DFT results

Crystal	Symmetry	System	Functional	Remark	Result	observed
Ti₄GaN₂S	P6̄m2, hexagonal	-	r2SCAN	-	Bader volume averaged over Ga sites 21.9 Å^3; Bader volume averaged over Ti sites 9.2 Å^3; Bader volume averaged over N sites 11.7 Å^3; Bader volume averaged over S sites 18.0 Å^3	-
Sn₂ZnIr₂	Immm, orthorhombic	-	r2SCAN	-	nearest-neighbour bond length d(Ir–Zn) 2.50 Å; nearest-neighbour bond length d(Ir–Sn) 2.77 Å	-
ThNAt	P4/nmm	-	r2SCAN+rVV10	-	distance to the convex hull 0.0 meV/atom; mass per unit volume 9.21 g/cc; formation energy with SOC -1.867 eV per atom	-
Ca(100) (Fm3̄m) grown on Sr₃Ti₂O₇(001) (I4/mmm)	-	-	r2SCAN+rVV10	this method failed a lab check: work of separation	separation work 1.48 J m-2	-
W₂P₃O₁₂	P2₁/c, monoclinic	-	HSE06	-	highest W on-site moment magnitude within atom-centered spheres 0.93 μ_B	-
VFeO₄	C2/m, monoclinic	-	r2SCAN+U	-	heat of formation -2.06 eV per atom	VFeO4 (P-1): formation enthalpy = -277.72 kcal/mol, or -2.0072 eV/atom (298 K)
FeMnLaCaO₆	Pc, monoclinic	-	HSE06	-	highest Fe on-site moment magnitude within atom-centered spheres 3.97 μ_B; highest Mn on-site moment magnitude within atom-centered spheres 2.76 μ_B	-
In₃IrF	Cmmm, orthorhombic	-	r2SCAN+rVV10	metallic, and in good metals electrons carry most of the heat	ratio of bulk to shear moduli (K/G) 3.13; longitudinal speed of sound 3.71 km s⁻¹; shear sound velocity 1.75 km s⁻¹; Debye sound velocity v_D 1.97 km s⁻¹; Debye temperature 197 K; lower limit of lattice thermal conductivity 0.45 W/mK	-
Y2CoGeO6	P21/c	at 600 K	r2SCAN+U	-	Λ_median of heat-carrying phonons 19 nm; median speed of heat-carrying phonons 3.5 km s⁻¹; median relaxation time of heat-carrying phonons 4.3 ps	-
Au₅ZnP	P4/mmm, tetragonal	-	PBEsol	-	heat of formation 0.02 eV per atom	-
Y₈C₂BiP₃	Amm2, orthorhombic	-	r2SCAN+SOC	-	DOS within ~0.4 eV of E_F 0.655 states/eV per atom	-
luzonite-type GaIn₃As₄	P4̄3m, cubic	Co atom occupying a Ga lattice site, in the growth that favours it most	r2SCAN+rVV10 with HSE06 band edges	further charges may be stable	formation energy (charge -1, Fermi level at VBM) 1.60 eV; formation energy (charge -2, Fermi level at VBM) 2.98 eV	-
W₇V	P4/mmm, tetragonal	-	HSE06	-	calculated bandgap energy 0.00 eV	-
In3BPSb3	R3m	on the lattice of In3BAsSb3	HSE06	-	calculated bandgap energy 0.00 eV	-
ZrHfO₄	Pc, monoclinic	Ga atom occupying a Hf lattice site neighboring a Mg atom occupying a Hf lattice site, an ordered alloy	HSE06	-	binding energy of the complex (positive means attraction) for (Ga_Hf-Mg_Hf) (q = -3) formed from Ga_Hf (q = -1) + Mg_Hf (q = -2) -0.19 eV	-
Mn₃Ag₂S₆	C2/m, monoclinic	-	r2SCAN	-	shear modulus 18.5 GPa; Young's modulus of elasticity 49.3 GPa; Poisson's ratio 0.33; mass per unit volume 4.60 g/cc; inverse volume compressibility 41.3 GPa; universal elastic anisotropy (A_U) 5.1	-